DFT results

A vacant Ir site (Va_Ir) in skutterudite IrP3 was studied in r2SCAN with HSE06 band edges (remark: further charges may be stable), where its transition level above valence band (0/-1) equals 0.01 eV, its transition level below conduction band (0/-1) equals 0.71 eV, its transition level above valence band (-1/-2) equals 0.04 eV, its transition level below conduction band (-1/-2) equals 0.69 eV, its transition level above valence band (-2/-3) equals 0.08 eV and its transition level below conduction band (-2/-3) equals 0.64 eV.
Within r2SCAN+rVV10 shifted to the HSE06 gap, C10H8I2N2Zn in C2/c is found to have an onset of direct absorption at 1 per μm of 3.44 eV, a theoretical onset above band gap of 0.06 eV, an onset of direct absorption at 10 per μm of 4.01 eV, a direct absorption at 589 nm of 0.00 per μm and an efficiency of an ideal solar cell 0.5 μm thick by direct absorption of 1.5 %.
Within r2SCAN, Ni4Pd in Immm is found to have an electrons per atom (filled shells, Ni 3d) of 8.8, a band centre from the Fermi level (filled shells, Ni 3d) of -2.28 eV, an electrons per atom (filled shells, Pd 4d) of 9.3 and a band centre from the Fermi level (filled shells, Pd 4d) of -3.56 eV.
Ba2Sn3O8 in C2/m (calculated at 600 K) was studied in r2SCAN, where its median free path (heat carriers) equals 28 nm, its median speed (heat carriers) equals 2.6 km/s and its median lifetime (heat carriers) equals 9.3 ps.
Within r2SCAN+rVV10, Au3Ge2Bi2 in C2/m is found to have an elastic constant (C44) of 10.3 GPa, an elastic constant (C55) of 13.4 GPa, an elastic constant (C66) of 6.6 GPa, an elastic constant (C15) of -14.8 GPa, an elastic constant (C25) of -11.7 GPa and an elastic constant (C35) of -0.3 GPa.
The (011) surface of KCuUS3 in Cmcm (ending in Cu over 2 S) was studied in r2SCAN, where its tensile surface stress averaged over directions equals 0.2 N/m.
Ca2Au3Si in R-3m was studied in PET-MAD-S 1.6 (machine-learned potential), where its elastic constant C44 equals 25.69 GPa, its Poisson's ratio (Hill average) equals 0.319, its longitudinal speed of sound in a polycrystal equals 3.495 km/s, its transverse speed of sound in a polycrystal equals 1.803 km/s and its elastic Debye temperature equals 221.0 K.
Hf3TiO8 in I-42m was studied in r2SCAN, where its theoretical smallest direct gap equals 4.026 eV.
Within r2SCAN, Mn7P4 in P-6m2 is found to have a shear modulus of 79.8 GPa, a Young's modulus of 197 GPa, a Poisson ratio of 0.23, a density of 6.11 g/cm³, a hydrostatic bulk modulus of 122 GPa and a universal anisotropy index of 0.08.
Within r2SCAN+U, Ni2Fe3Nb(PO4)6 in R3 is found to have a shear modulus of 59.0 GPa, a Young's modulus of 155 GPa, a Poisson ratio of 0.32, a density of 3.61 g/cm³, a hydrostatic bulk modulus of 139 GPa and a universal anisotropy index of 0.13.
Within r2SCAN, Ca2Cu in C2/m is found to have a nearest neighbours (Cu–Cu) of 2.46 Å and a nearest neighbours (Ca–Cu) of 2.99 Å.
Within r2SCAN+rVV10, BaPt4Bi12 in Im-3 is found to have an electrons per atom (filled shells, Bi 6p) of 3.2 and a band centre from the Fermi level (filled shells, Bi 6p) of -3.14 eV.